Pd₅Ag₂Bi (space group I4/mmm); PBEsol+DMFT; electronic specific heat coefficient Cel/T 7.880 mJ/(mol K²)
SbVS₄ (space group C2/m), two-dimensional crystal, 2-layer stack; PBEsol+DMFT; electronic specific heat coefficient Cel/T 31.188 mJ/(mol K²)
La₃Cu₂O₇ (space group I4/mmm); PBEsol+DMFT; electronic specific heat coefficient Cel/T 10.12 mJ/(mol K²)
Ti₃GaC (space group Pm3̄m); PBEsol+DMFT; electronic specific heat coefficient Cel/T 8.495 mJ/(mol K²)
Rh₃NiGa₂(112̄0) surface (space group P3̄m1), 4.2 Å thick film; PBEsol+DMFT; electronic specific heat coefficient Cel/T 27.972 mJ/(mol K²)
Heusler ScCo₂Sn, at 5 GPa; PBEsol+DMFT; electronic specific heat coefficient Cel/T 33.688 mJ/(mol K²)
Zr2VS4Se2 (space group P3m1), at 4 GPa; PBEsol+DMFT; electronic specific heat coefficient Cel/T 16.263 mJ/(mol K²)
V₃Mn₂Al₂ (space group R3̄m); PBEsol+DMFT; electronic specific heat coefficient Cel/T 27.503 mJ/(mol K²)
TiAl5 (space group C2/m); PBEsol+DMFT; electronic specific heat coefficient Cel/T 12.000 mJ/(mol K²)
CoAg₂Cu₂ (space group Fmmm); PBEsol+DMFT; electronic specific heat coefficient Cel/T 71.30 mJ/(mol K²)
Fe3Sn (space group P63/mmc); PBEsol+DMFT; electronic specific heat coefficient Cel/T 145.76 mJ/(mol K²)
Cu₃SeF₈ (space group C222), in the unit cell of Cu₃TeF₈; PBEsol+DMFT; electronic specific heat coefficient Cel/T 44.22 mJ/(mol K²)
Fe6ScAlN (space group P4/mmm), 2 + 2 superlattice; PBEsol+DMFT; electronic specific heat coefficient Cel/T 145.62 mJ/(mol K²)
Ni₃GaTe₂, two-dimensional crystal, two monolayers stacked with a 180° twist, tellurium above nickel; PBEsol+DMFT; electronic specific heat coefficient Cel/T 10.380 mJ/(mol K²)
MnFe₃Si₄ (space group R3), +1.6% equibiaxial strain in (0001); PBEsol+DMFT; electronic specific heat coefficient Cel/T 31.056 mJ/(mol K²)
SrFe₂NAs(100) surface (space group Cmcm), 5.8 Å thick film; PBEsol+DMFT; electronic specific heat coefficient Cel/T 36.585 mJ/(mol K²)